Calculations on CoPZr (space group Pnma, orthorhombic) with HSE06+SOC yield an undoped conductivity σ divided by scattering time τ at 300 K of 21 ×10¹⁸ per Ω m s, an undoped conductivity σ divided by scattering time τ at 600 K of 26 ×10¹⁸ per Ω m s and an undoped conductivity σ divided by scattering time τ at 900 K of 34 ×10¹⁸ per Ω m s.
Calculations on C$_{16}$H$_{15}$N$_{3}$O (space group P$\bar{1}$, triclinic) with r2SCAN+rVV10 yield a cell volume per atom of 9 Å³/atom.
Calculations on Ba2YAuO6 (space group Fm-3m) with PET-MAD-S 1.6+D3(BJ) (machine-learned potential) yield a lowest zone-center optical phonon frequency (negative if imaginary) of -48.58 cm⁻¹.
With DFT-r2SCAN, we obtain for B$_{4}$VW$_{3}$ (space group Pmm2, orthorhombic) a cell volume per atom of 10 Å³/atom.
With MACE-MPA-0 (machine-learned potential), we obtain for ordered MnSn$_{0.5}$Ge$_{0.5}$ (space group I4mm, tetragonal) (+3% (001) biaxial strain, out-of-plane dimension fixed) an E(ε) − E(0) of 7.768 meV per atom and a mean biaxial stress (tension positive) of 2.304 GPa.
With DFT-r2SCAN, we obtain for In$_{3}$IrSr (space group P2$_{1}$/m, monoclinic) a ρ × λ (worst axis) of 31.3 ×10⁻¹⁶ Ω m².
With r2SCAN+U, we obtain for FLiNiO$_{4}$S (space group P$\bar{1}$, triclinic) an elastic stiffness constant C$_{24}$ of 10.3 GPa, an elastic stiffness constant C$_{25}$ of 1.2 GPa, an elastic stiffness constant C$_{26}$ of -13.9 GPa, an elastic stiffness constant C$_{34}$ of -1.1 GPa, an elastic stiffness constant C$_{35}$ of -8.3 GPa and an elastic stiffness constant C$_{36}$ of -2.9 GPa.
With DFT-r2SCAN, we obtain for CrGaRh$_{2}$ (space group Fm$\bar{3}$m, cubic) a R at λ = 450 nm of 52 %, a R at λ = 550 nm of 55 %, a R at λ = 633 nm of 61 % and a R at λ = 650 nm of 62 %.
With r2SCAN+rVV10, we obtain for C$_{20}$H$_{22}$O$_{4}$ (space group C2, monoclinic) a calculated bandgap of 1.6 eV.
Calculations on a (010)-oriented ordered SiTe$_{0.75}$Se$_{0.25}$ surface (space group P2/c, monoclinic) with the study of adsorption in HSE06+D4 (starting from r2SCAN+rVV10's structures) yield an O adsorption energy (HSE06+D4) of -0.05 eV, a S adsorption energy (HSE06+D4) of -0.81 eV and a difference in adsorption energies ΔE$_{ads}$(O) − ΔE$_{ads}$(S) from D4-corrected HSE06 of 0.764 eV.
With r2SCAN+U, we obtain for Fe$_{2}$O$_{12}$PbSe$_{4}$ (space group P1, triclinic) a cell volume per atom of 14 Å³/atom.
Calculations on ordered AlSb$_{0.5}$As$_{0.5}$ (space group P$\bar{4}$m2, tetragonal) with r2SCAN and r2SCAN+rVV10 yield a total (electronic + ionic) dielectric constant of 11.